PBE gives IrPtSi in F-43m a conventional cell volume of 183.0 Å³ and a number of formula units Z of 4.
PBEsol predicts that YSc$_{3}$AlN$_{5}$ in No. 44 has a conventional cell volume of 227.3 Å³, a number of atoms in the cell of 20 and a volume per atom of 11.37 Å³.
revPBE+D3 gives Tl$_{3}$TaS$_{4}$ in No. 217 (remark: D3 may have made this false) a conventional cell volume (Z = 2) of 447.7 Å³.
LDA predicts that TaPt3 in P4/mmm has a conventional cell volume (Z = 1) of 60.68 Å³.
PET-OMat-S (machine-learned potential) predicts that HgGe$_{2}$SnSe$_{4}$ in No. 65 has a conventional cell volume of 393.0 Å³ and a number of formula units Z of 2.
r²SCAN gives TaW$_{2}$Re in No. 216 a conventional cell volume of 256.9 Å³ and a number of formula units Z of 4.
r²SCAN gives KHO in No. 4 a conventional cell volume of 81.51 Å³, a number of atoms in the cell of 6 and a volume per atom of 13.58 Å³.
rVV10 predicts that SnMoS$_{4}$ in No. 187 has a conventional cell volume of 124.4 Å³ and a number of atoms in the cell of 6.
TPSS predicts that NbRu$_{5}$Al$_{4}$ in No. 123 has a conventional cell volume of 139.7 Å³ and a number of formula units Z of 1.
PBEsol gives Hf$_{4}$CN$_{3}$ in No. 12 a conventional cell volume (Z = 2) of 184.8 Å³.
r²SCAN predicts that Pb3Sn2Se5 in R-3m has a conventional cell volume (hexagonal axes, Z = 3) of 857.7 Å³.
PBEsol predicts that PbGe9 in Imm2 has a conventional cell volume of 501.2 Å³ and a number of atoms in the cell of 20.
PBEsol predicts that K in No. 229 (remark: doubtful) has a conventional cell volume of 137.9 Å³ and a number of atoms in the cell of 2.
r²SCAN predicts that In6AlAs6Sb in R3m has a conventional cell volume (hexagonal axes, Z = 3) of 1200 Å³ and a volume per atom of 28.57 Å³.
PBE predicts that costibite CoSbS has a conventional cell volume (Z = 2) of 105.4 Å³.
r²SCAN predicts that BaZn2InSn in P4/nmm has a conventional cell volume (10 atoms) of 253.7 Å³.
r2SCAN+rVV10 predicts that CsLiPb$_{2}$Cl$_{6}$ in No. 1 has a conventional cell volume of 306.3 Å³ and a number of formula units Z of 1.
optPBE-vdW predicts that TaMoAsBi in No. 44 has a conventional cell volume (Z = 2) of 176.5 Å³ and a volume per atom of 22.06 Å³.
HSE06+D3 predicts that SrAlSiH in No. 164 has a conventional cell volume (Z = 2) of 146.2 Å³.
PBEsol predicts that CdAg2GeSSe3 in Cm, monoclinic has a conventional cell volume (16 atoms) of 396.5 Å³.
r2SCAN+rVV10 gives AgZn$_{2}$InTe$_{4}$ in No. 121 a conventional cell volume of 492.0 Å³ and a number of atoms in the cell of 16.
r²SCAN gives Rb$_{2}$KCuF$_{6}$ in No. 225 a conventional cell volume (40 atoms) of 670.8 Å³.
PET-OMAD-S (machine-learned potential) predicts that Ba$_{2}$TiSnO$_{6}$ in No. 123 has a conventional cell volume (10 atoms) of 133.0 Å³.
r²SCAN predicts that Co3Si in Cmmm has a conventional cell volume (Z = 18) of 766.1 Å³.
r²SCAN predicts that Cd$_{4}$STe$_{3}$ in No. 156 has a conventional cell volume of 261.3 Å³ and a number of formula units Z of 1.
r2SCAN+D3(BJ) gives As$_{2}$Te$_{5}$ in No. 12 a conventional cell volume of 443.2 Å³ and a number of formula units Z of 2.
GFN1-xTB (tight binding) predicts that spinel MgGa2O4 in Fd-3m has a conventional cell volume (56 atoms) of 617.6 Å³.
PBE+D3(BJ) gives ZrS$_{2}$ in No. 225 a conventional cell volume of 238.1 Å³ and a number of atoms in the cell of 12.
r2SCAN+rVV10 predicts that KMn$_{4}$AsTe$_{3}$ in No. 107 has a conventional cell volume (Z = 2) of 483.1 Å³ and a volume per atom of 26.84 Å³.
r²SCAN predicts that SrPd$_{2}$In in No. 194 has a conventional cell volume of 190.8 Å³, a number of atoms in the cell of 8 and a volume per atom of 23.86 Å³.
r²SCAN predicts that Sc$_{2}$AgGa$_{9}$ in No. 123 has a conventional cell volume (12 atoms) of 205.6 Å³.
PBEsol predicts that Hf in No. 166 has a conventional cell volume (hexagonal axes) of 194.3 Å³ and a number of atoms in the cell of 9.